| Crystal | Symmetry | Theory | Remark | Result |
|---|---|---|---|---|
| CoAu3 | Pm-3m | DFT-PBE | not the ground state | unit cell volume (4 atoms) 66.56 Å³; volume per atom 16.64 Å³ |
| Mo3Re5 | No. 123 | DFT (LDA) | - | unit cell volume (Z = 1) 118.1 Å³; volume per atom 14.76 Å³ |
| CsYSn4S10 | P-1 | r2SCAN+rVV10 | - | unit cell volume (Z = 2) 872.6 Å³ |
| KCuThTe3 | Cmcm | r2SCAN+rVV10 | - | unit cell volume (24 atoms) 782.4 Å³ |